Computed values

Task: estimate the r2SCAN+rVV10 result for 4H-stannic sulfide [P63mc] (under biaxial strain of +2% in the (0001) plane).
Answer: volume 23.6 Å³/atom

Task: estimate the r2SCAN+rVV10 result for Sr6Te3Se2S [C2/m].
Answer: highest mode slope 7.1 cm-1/GPa, highest mode Gruneisen parameter 1.55, least Gruneisen parameter of modes from 50 cm-1 -0.2 and bulk modulus 42 GPa

Q: What does r2SCAN+rVV10 with HSE06 band edges give for As_{i} in chalcopyrite InAlAs2 (in the growth environment that most promotes this defect) (remark: further charges may be stable)?
A: The formation energy with Fermi level at valence band top (charge +3) is 2.32 eV, the formation energy with Fermi level at valence band top (charge +2) is 2.50 eV, the formation energy with Fermi level at valence band top (charge +1) is 2.42 eV, the formation energy with Fermi level at valence band top (charge 0) is 3.16 eV and the formation energy with Fermi level at valence band top (charge -1) is 4.21 eV.

Q: What does r2SCAN+rVV10 give for ZnSnSbP [Cc]?
A: The density is 5.31 g/cm³, the energy above competing phases is 24 meV/atom and the cohesive energy is 3.02 eV/atom.

Task: estimate the r2SCAN result for intermetallic ScRh4ZnIn2 [P4/mmm].
Answer: plasma frequency 3.63 eV, rms Fermi velocity 6.81 ×10⁵ m/s, resistivity times mean free path 27.7 ×10⁻¹⁶ Ω m², lowest plasma frequency 3.56 eV, highest plasma frequency 3.66 eV and resistivity times mean free path along best axis 27.5 ×10⁻¹⁶ Ω m²

Q: What does PET-MAD-S 1.6 (machine-learned potential) give for the (100) surface plane of magnesium silicide (Mg3Si2) [P43212] (7.8 Å thick film)?
A: The surface energy is 0.70 J/m2.

Task: estimate the r2SCAN+rVV10 result for C10H16N6NiO6 [P21/c].
Answer: magnetisation 0.064 T

Task: estimate the r2SCAN+rVV10 with HSE06 band edges result for an orthorhombic Na3AgO2(112)/hexagonal ZnO(10-10) junction.
Answer: valence offset (film less substrate) 1.83 eV and conduction offset (film less substrate) 1.60 eV